Calculated properties

PBEsol+DMFT run on VSn2TaTe7Se [Pm], at p = 2 GPa finished: largest lasting moment of a d shell in the paramagnet = 0.970 μB, largest instantaneous moment of a d shell = 2.118 μB, mass enhancement of the quasiparticles = 1.342
PBEsol+DMFT run on LaNiO2 [P4/mmm] finished: largest lasting moment of a d shell in the paramagnet = 0.749 μB, largest instantaneous moment of a d shell = 1.081 μB, mass enhancement of the quasiparticles = 9.713
PBEsol+DMFT run on Cu2SnSiO6 [Pmm2], shear strain of +1.5% between the [100] and [010] directions (remark: not the ground state) finished: largest lasting moment of a d shell in the paramagnet = 0.859 μB, largest instantaneous moment of a d shell = 0.941 μB
PBEsol+DMFT run on Ru3Rh4Co7 [P3m1] finished: largest lasting moment of a d shell in the paramagnet = 0.979 μB, largest instantaneous moment of a d shell = 1.713 μB
PBEsol+DMFT run on ReNiPdSe6 [P312], constrained to the MnNiPdSe6 lattice finished: largest lasting moment of a d shell in the paramagnet = 0.130 μB, largest instantaneous moment of a d shell = 1.086 μB, mass enhancement of the quasiparticles = 1.061
PBEsol+DMFT run on FeB (iron monoboride) [P-6m2] finished: largest lasting moment of a d shell in the paramagnet = 0.169 μB, largest instantaneous moment of a d shell = 1.639 μB, mass enhancement of the quasiparticles = 1.386
PBEsol+DMFT run on rutile ruthenium dioxide, -0.75% (001) biaxial strain finished: largest lasting moment of a d shell in the paramagnet = 0.619 μB, largest instantaneous moment of a d shell = 1.649 μB, mass enhancement of the quasiparticles = 1.630
PBEsol+DMFT run on ordered CrS1.5Se0.5 [P3m1], biaxially strained by +1% in the (0001) plane, cell otherwise fixed finished: largest lasting moment of a d shell in the paramagnet = 0.141 μB, largest instantaneous moment of a d shell = 1.967 μB